First-principles data

Formula  Symmetry  Theory  Result
hexagonal SiC  P6$_{3}$/mmc  r2SCAN+D3(BJ)  unit cell volume 64.54 Å³; number of atoms in the cell 4
orthorhombic GaTeBr  Pnnm  r2SCAN+rVV10  cell volume V 370.0 Å³; number of formula units Z 4
inverse spinel TiMg$_{2}$O$_{4}$  Imma  r2SCAN meta-GGA  volume of the unit cell (28 atoms) 299.2 Å³
triclinic ZnHgAsO$_{4}$  P-1  r2SCAN+rVV10  conventional cell volume (Z = 2) 222.2 Å³
triclinic SnBa$_{4}$GeSeS$_{7}$  P1  HSE06 hybrid DFT  cell volume V (14 atoms) 418.1 Å³
trigonal VSSe  P-3m1  PBE+D3(BJ)  cell volume (Z = 2) 108.0 Å³
orthorhombic AlInAsSb  P222$_{1}$  r2SCAN meta-GGA  unit-cell volume 229.7 Å³; number of formula units Z 2; volume per atom 28.71 Å³
tetragonal InNi$_{4}$Sr$_{2}$Ge$_{3}$  P-4m2  r2SCAN meta-GGA  unit-cell volume (Z = 1) 180.3 Å³
monoclinic CrLi$_{2}$F$_{4}$  C2/m  r2SCAN+U  unit-cell volume 159.6 Å³; number of formula units Z 2
K3RbCl8F4  I4/mmm  r2SCAN meta-GGA  unit cell volume 797.8 Å³; number of formula units Z 2
hexagonal VMoWC$_{3}$  P-6  PET-OMat-S (machine-learned potential)  conventional cell volume (Z = 1) 60.33 Å³; volume per atom 10.06 Å³
monoclinic Pd$_{3}$Ag$_{2}$Se$_{4}$  P2$_{1}$/c  HSE06 hybrid DFT  volume of the unit cell (18 atoms) 351.7 Å³
monoclinic Hg$_{5}$Cu$_{2}$Na$_{4}$S$_{8}$  C2/m  r2SCAN meta-GGA  unit cell volume 880.1 Å³; number of formula units Z 2; volume per atom 23.16 Å³
CuSi2  P4/mmm  DFT (PBEsol)  volume of the conventional unit cell (3 atoms) 41.47 Å³
rhombohedral Hg$_{3}$S$_{2}$Se  R3m  SOGGA11-X  cell volume (hexagonal axes) 500.0 Å³; number of atoms in the cell 18
orthorhombic Ti$_{6}$SrBa$_{3}$HO$_{13}$  Cmmm  r2SCAN meta-GGA  cell volume 1200 Å³; number of formula units Z 4